DFT results

compound & symmetry & theory & result \\
\hline
HfTaFe & I4mm, #107 & r²SCAN & (ρλ)_max (worst transport axis) 12.7 ×10⁻¹⁶ Ω m²; spin polarization P of the electric current 9 % \\
Sc2Ga3Al & Fmmm, #69 & r²SCAN & (ρλ)_max (worst transport axis) 20.8 ×10⁻¹⁶ Ω m² \\
BaZn2In2 & I4/mmm, #139 & r²SCAN & (ρλ)_max (worst transport axis) 17.7 ×10⁻¹⁶ Ω m² \\
La5Mg4Sn & P4/mmm & r²SCAN & (ρλ)_max (worst transport axis) 146 ×10⁻¹⁶ Ω m²; spin polarization P of the electric current -3 % \\
YAg7Al5 & Imm2, #44 & r²SCAN & (ρλ)_max (worst transport axis) 20.2 ×10⁻¹⁶ Ω m² \\
La4PdPt2 & C2/m, #12 & r²SCAN & (ρλ)_max (worst transport axis) 27.7 ×10⁻¹⁶ Ω m² \\
HfAgZn11 & C2/m, #12 & r²SCAN & (ρλ)_max (worst transport axis) 23.1 ×10⁻¹⁶ Ω m² \\
Cs2KPa2O7 & I4/mmm, #139 & r²SCAN & (ρλ)_max (worst transport axis) 190 ×10⁻¹⁶ Ω m²; spin polarization P of the electric current -48 % \\
W6Mo & R-3, #148 & r²SCAN & (ρλ)_max (worst transport axis) 9.34 ×10⁻¹⁶ Ω m² \\
La3Pd4Ag2 & C2/m, #12 & r²SCAN & (ρλ)_max (worst transport axis) 33.9 ×10⁻¹⁶ Ω m² \\
Ca2RhIrGe4 & Amm2 & r²SCAN & (ρλ)_max (worst transport axis) 22.5 ×10⁻¹⁶ Ω m² \\
EuGaGe & P63/mmc, #194 & r²SCAN & (ρλ)_max (worst transport axis) 37.6 ×10⁻¹⁶ Ω m² \\
Pt8Cu2In & C2/m, #12 & r²SCAN & (ρλ)_max (worst transport axis) 19.9 ×10⁻¹⁶ Ω m² \\
Sr4MgRh & C2/c, #15 & r²SCAN & (ρλ)_max (worst transport axis) 36.9 ×10⁻¹⁶ Ω m² \\
Co3Be2Ge & P-3m1 & r²SCAN & (ρλ)_max (worst transport axis) 12.2 ×10⁻¹⁶ Ω m² \\
YPt3O6 & Cmmm, #65 & r²SCAN & (ρλ)_max (worst transport axis) 119 ×10⁻¹⁶ Ω m²; spin polarization P of the electric current 34 % \\
Y3AuSn3 & C2/m, #12 & r²SCAN & (ρλ)_max (worst transport axis) 60.5 ×10⁻¹⁶ Ω m² \\
TiGaSb & P4/nmm, #129 & r²SCAN & (ρλ)_max (worst transport axis) 24.4 ×10⁻¹⁶ Ω m²; spin polarization P of the electric current -8 % \\
CaCo5Zn7 & Imm2 & r²SCAN & (ρλ)_max (worst transport axis) 24.7 ×10⁻¹⁶ Ω m²; spin polarization P of the electric current 90 % \\
Ti2InC & R-3m, #166 & r²SCAN & (ρλ)_max (worst transport axis) 57.5 ×10⁻¹⁶ Ω m² \\
Fe2MnAl & I4mm, #107 & r²SCAN & (ρλ)_max (worst transport axis) 42.2 ×10⁻¹⁶ Ω m² \\
BaCu2Ga2 & I4/mmm, #139 & r²SCAN & (ρλ)_max (worst transport axis) 22.9 ×10⁻¹⁶ Ω m² \\
LaAu2AlSi & P4/nmm & r²SCAN & (ρλ)_max (worst transport axis) 19.4 ×10⁻¹⁶ Ω m² \\
Sc2Pd2Ga & C2/c, #15 & r²SCAN & (ρλ)_max (worst transport axis) 25.5 ×10⁻¹⁶ Ω m² \\
Ta2VC2 & R-3m, #166 & r²SCAN & (ρλ)_max (worst transport axis) 13.3 ×10⁻¹⁶ Ω m² \\
Zr2Zn16In & R3m, #160 & r²SCAN & (ρλ)_max (worst transport axis) 22.6 ×10⁻¹⁶ Ω m² \\
CaYZn & I4mm, #107 & r²SCAN & (ρλ)_max (worst transport axis) 20.7 ×10⁻¹⁶ Ω m² \\
Mg2HfZr2 & I4/mmm & r²SCAN & (ρλ)_max (worst transport axis) 28.7 ×10⁻¹⁶ Ω m² \\
Co3NiP4 & Pm & r²SCAN & (ρλ)_max (worst transport axis) 22.2 ×10⁻¹⁶ Ω m² \\
MgZn2Ga6 & C2/c, #15 & r²SCAN & (ρλ)_max (worst transport axis) 23.6 ×10⁻¹⁶ Ω m² \\
CsHgTe2 & Cccm & r2SCAN+rVV10 & (ρλ)_max (worst transport axis) 119 ×10⁻¹⁶ Ω m² \\
PaPd6In & P4/mmm, #123 & r²SCAN & (ρλ)_max (worst transport axis) 98.3 ×10⁻¹⁶ Ω m² \\